* RbFeF4 in Pbcm: r2SCAN+U energy separation to the next valence band of the same spin 0.00 eV
* triclinic NbTeS4 in P-1: r2SCAN+rVV10 distance to the convex hull 80 meV per atom, E_coh 4.17 eV atom⁻¹, ρ 4.02 g/cc, E_form (SOC) -0.568 eV atom⁻¹
* orthorhombic Ca2PdAu3 in Pmm2: r2SCAN stiffness coefficient c11 55.9 GPa, stiffness coefficient c12 43.3 GPa, stiffness coefficient c13 39.8 GPa, stiffness coefficient c22 129 GPa, stiffness coefficient c23 115 GPa, stiffness coefficient c33 131 GPa
* monoclinic ZrMnAu6 in C2/m: r2SCAN average atomic basin volume of zirconium from Bader analysis 12.8 Å3, average atomic basin volume of manganese from Bader analysis 11.5 Å3, average atomic basin volume of gold from Bader analysis 19.5 Å3
* tetragonal La2Li3AlGe4 in P-4m2, on the lattice of La2Li3AlSn4: WC near-Fermi-level density of states (DOS, window half-width ≈ 0.2 eV) 0.177 states/eV per atom
* hexagonal SnZnSeTe in P6_3mc: sX-LDA calculated lowest direct bandgap 1.052 eV
* SrSn(010) [Cmcm]/ZrMo2O8(001) [C2/c] interface: r2SCAN+rVV10 (remark: this method failed a lab check: work of separation) interface separation energy 1.38 J/m^2
* monoclinic TaNi2S3 in P2_1/m: r2SCAN+rVV10 stiffness coefficient c44 58.0 GPa, stiffness coefficient c55 30.6 GPa, stiffness coefficient c66 24.2 GPa, stiffness coefficient c15 11.6 GPa, stiffness coefficient c25 16.9 GPa, stiffness coefficient c35 43.7 GPa
* NaCu2TeCl8 in P-1: r2SCAN+rVV10 shifted to the HSE06 gap refractive index (589 nm, 50° from c) 1.96, 589 nm refractive index along an indicatrix axis inclined at 37° to b 2.12, refractive index at 589 nm for light polarized at 18° to a 2.22
* monoclinic Sc2NiGe2 in C2/m: HSE06 calculated band gap 0.00 eV
* monoclinic BiScO3, substitutional Cl on the O site, site 8f at 0.16 0.46 0.37, in the growth that favours it most: r2SCAN with HSE06 band edges defect formation energy of the +1 charge state for EF at the valence band edge -0.31 eV, defect formation energy of the 0 charge state for EF at the valence band edge 3.05 eV, defect formation energy of the -1 charge state for EF at the valence band edge 6.87 eV
* triclinic InGaB2As4 in P1: PBEsol (remark: doubtful: it relaxed to a cell whose proportions differ from the given one's by over 8%) calculated band gap 0.11 eV